formula  space group  system  theory  remark  result  lab value
Cr₂MnTi  No. 216  -  r2SCAN  -  net spin moment 0.21 μ_B/atom  -
Fe4RbKSe4  P4/nmm  2 + 2 superlattice  PBEsol  -  DOS within ~0.4 eV of E_F 0.652 states/eV per atom; spin polarisation in the vicinity of the Fermi level 16.90 %; maximum spin magnetic moment on a single atom 2.721 Bohr magnetons  -
C₄H₆FeO₆  No. 19  -  r2SCAN+U+rVV10  -  electron DOS effective mass 12 m_e; CB effective density of states at room temperature 9.9e+20 cm^-3; energy separation to the next conduction band of the same spin 0.00 eV; valence-band density-of-states effective mass 24 m_e; effective density of states at the valence band edge at room temperature 2.9e+21 cm^-3; separation of the two highest valence bands in the VBM spin channel 0.00 eV  -
AgInP₂Se₆  No. 163  Va_Ag defect  r2SCAN+rVV10 with HSE06 band edges  further charges may be stable  acceptor ionization energy (0/-1) 0.52 eV; (0/-1) CTL below the CBM 0.93 eV  -
Cl₆FLi₄Mn  No. 119  -  r2SCAN + SOC  -  magnetic anisotropy energy density 0.23 MJ/m³; MCA energy 0.38 meV per magnetic atom; spin magnetization 0.18 T  -
RbSc₅Te₈  No. 12  holes  r2SCAN + SOC  The undoped crystal's own electrons and holes change the coefficient by 10 μV/K or more up to 10¹⁹ per cm³ at 600 K and up to 10¹⁹ at 900 K, and the second set's often at heavier doping and lower temperature too. Those values hang on the gap, and on giving electrons and holes the same relaxation time. r2SCAN usually makes a gap too narrow. HSE06 gives these bands a gap of 0.71 eV  max. power factor/τ (T = 300 K) 4.0 ×10¹⁰ W/(m K² s); max. power factor/τ (T = 600 K) 11 ×10¹⁰ W/(m K² s); max. power factor/τ (T = 900 K) 18 ×10¹⁰ W/(m K² s)  -
Cl₂I₄K₂Pt  No. 12  -  r2SCAN+rVV10  -  E above hull 37 meV atom⁻¹; cohesion energy 2.90 eV/atom; theoretical density 4.71 g/cm³; DFT+SOC formation energy -1.065 eV/atom  -
Cs₃NpS₈Sc₃  No. 166  -  r2SCAN+rVV10  -  cohesion energy 4.95 eV/atom; theoretical density 4.13 g/cm³; DFT+SOC formation energy -1.999 eV/atom  -
B₂C₂Y  No. 127  conduction-band electrons  HSE06 + SOC  -  thermopower at room temperature for a doping level of 1e+18 cm⁻³ -4 μV K⁻¹; thermopower at room temperature for a doping level of 1e+19 cm⁻³ -4 μV K⁻¹; thermopower at room temperature for a doping level of 1e+20 cm⁻³ -4 μV K⁻¹; thermopower at room temperature for a doping level of 1e+21 cm⁻³ -4 μV K⁻¹  -
CoPt₂Sn  No. 123  -  PBEsol  not the ground state  lowest Γ-point phonon frequency excluding acoustic modes (imaginary reported as negative) 71.03 1/cm  -
Al₂LaPt₃  No. 63  -  PBEsol  -  calculated energy gap 0.00 eV  -
CuF₇Na₂Sc  No. 62  -  r2SCAN  -  separation of the two highest valence bands in the VBM spin channel 0.00 eV  -
EuMnO3  Pnma  -  r2SCAN+U  -  incompressibility 177 GPa  bulk modulus = 185 GPa (orthorhombic, synchrotron XRD)
CuAlSe₂ (101) (I4̄2d) grown on CuInSe₂ (101) (I4̄2d), lattice match 2  -  -  r2SCAN+rVV10 with dielectric-dependent hybrid r2SCAN band edges  this method missed its lab check  VBM of CuAlSe₂ relative to CuInSe₂ -0.46 eV; CBM of CuAlSe₂ relative to CuInSe₂ 1.32 eV  -
Mo₂Ni  No. 140  -  HSE06  -  DOS within ~0.2 eV of E_F 0.664 states/eV per atom; G_VRH 108.5 GPa; E_Hill 285.8 GPa; stiffness matrix element C11 403.6 GPa; stiffness matrix element C12 225.6 GPa; stiffness matrix element C13 158.5 GPa  -
B₂BaNaO₆Sc  No. 148  -  r2SCAN  -  E above hull 0.0 meV atom⁻¹; cohesion energy 6.34 eV/atom; theoretical density 3.90 g/cm³  -